First-principles data

orthorhombic LaSn₄ (Imma); r2SCAN; colour CIELAB (L*) 87; colour CIELAB (a*) 1; colour CIELAB (b*) 2; colour CIELAB (C*) 3
fcc metallic silver, -1.5% (110) biaxial strain; PBEsol (remark: doubtful); energy relative to the unstrained cell 4.149 meV/atom
cubic LiHfPdIn (F-43m), temperature: 300; derived from AMSET without the carriers' screening of phonons (r2SCAN's bands fitted to HSE06's, with spin-orbit coupling), and from the phonons' Boltzmann equation (r2SCAN); peak figure of merit with holes at 600 K for the lattice scaled from 300 K 0.67
GaIrS3 (P21/m), at 600 K; r2SCAN+rVV10; frequency below which heat is carried (50%) 53 cm-1; frequency below which heat is carried (90%) 124 cm-1
johachidolite CaAlB₃O₇, at a temperature of 600 K; r2SCAN; frequency below which heat is carried in 100 nm grains (50%) 209 cm-1; frequency below which heat is carried in 100 nm grains (90%) 701 cm-1
4H-carborundum (P6₃mc), Ge_Si center, Wyckoff 2b, x = 1/3, y = 2/3, z = 0.25, at the chemical potential limit most favourable to the defect; r2SCAN with HSE06 band edges; formation energy with Fermi level in mid gap 0.84 eV
trigonal Ra₃Fe₂AmO₉ (P-3m1); r2SCAN+U; calculated least direct gap 0.45 eV; calculated band gap with spin-orbit coupling 0.51 eV
tetragonal lutetium oxide bromide (P4/nmm), n-type carriers; r2SCAN with spin–orbit coupling; highest power factor over relaxation time (with a coefficient of at least 100 microvolt per K, 300 K) 3.7 ×10¹⁰ W/(m K² s); highest power factor over relaxation time (with a coefficient of at least 100 microvolt per K, 600 K) 12 ×10¹⁰ W/(m K² s)
cubic Nd₃Sc₂Al₃O₁₂ (Ia-3d); r2SCAN; formation energy -3.64 eV per atom
Sr2PtZn4Ga3 (P-4m2); r2SCAN; states at Fermi level with spin-orbit coupling 0.36 per eV per atom
fluorite calcium difluoride, (311) surface, d_slab = 8.2 Å; LDA (remark: doubtful: it includes the strain energy of another functional's geometry); surface energy 1.24 J/m²; vs experimental value: CaF2 (Fm-3m): surface energy 0.45 J/m² (experimental)
BiNi2ScO6 (R3); r2SCAN+U; shear modulus 72 GPa; Young's modulus 188 GPa
trigonal Cs₂In₄O₇ (P-31m); r2SCAN+rVV10; density 6.63 g/cm³; energy above competing phases 18 meV/atom; cohesive energy 4.28 eV/atom
orthorhombic HfIr₃Zn₂ (Cmmm); r2SCAN; mean interband ε2 from 800 to 2500 nm 24
rhombohedral ThMgAsN (R-3m); r2SCAN; formation energy -1.49 eV per atom
LaScCu2Si2 (P-3m1), (0001) surface, ending in half a plane of La over Si; r2SCAN; outer atoms move out from slab middle (La) -0.29 Å
Sr7CaPd2O12 (R32); r2SCAN; electron density of states mass 8.0 m_e; effective density of conduction states at 300 K 5.7e+20 per cm³; distance to the next conduction band 0.00 eV; hole mass 2.1 m_e; hole density of states mass 1.9 m_e; effective density of valence states at 300 K 6.8e+19 per cm³
rhombohedral Pr₂NiCoO₆ (R-3); r2SCAN+U; other spins edge below the valence band top 0.72 eV; other spins edge above the conduction band bottom 0.89 eV
hexagonal HfTiCAs (P-6m2); r2SCAN; permittivity at 633 nm (ε1) 6.5; permittivity at 633 nm (ε2) 14
monoclinic Ba₂Bi₂O₅ (P2₁/c); r2SCAN; field gradient Vzz (Ba) -12.7 ×10²¹ V/m²; field gradient's asymmetry (Ba) 0.80; quadrupole coupling size (Ba) 72.6 MHz; highest NQR line (Ba) 40.0 MHz; field gradient Vzz (Bi) -64.1 ×10²¹ V/m²; field gradient's asymmetry (Bi) 0.58
rutile GeO2 (P42/mnm), As on Ge's site next to a vacancy of Ge; HSE06 (remark: As_Ge–v_Ge can rearrange into a lower defect; v_Ge(-4) may not be converged; v_Ge can rearrange into a lower defect); binding energy (positive if they attract) (Fermi level at the conduction band's bottom) 1.62 eV
tetragonal FrLiCdTe₂ (I-4m2); r2SCAN shifted to the HSE06 gap with spin–orbit coupling; calculated onset above band gap 0.07 eV; onset of direct absorption at 10 per μm 3.03 eV; direct absorption at 589 nm 1.5 per μm; efficiency of an ideal solar cell 0.5 μm thick by direct absorption 20.5 %
tetragonal MoZn (I4/mmm), +1% (100) biaxial strain; r2SCAN+rVV10; density of states within about 0.2 eV of the Fermi level 0.337 states/eV per atom; energy relative to the unstrained cell 2.967 meV/atom; mean in-plane stress, positive in tension 3.189 GPa
orthorhombic MgGaF₅ (P2₁2₁2₁), at a temperature of 300 K; r2SCAN; frequency below which heat is carried (50%) 62 cm-1; frequency below which heat is carried (90%) 135 cm-1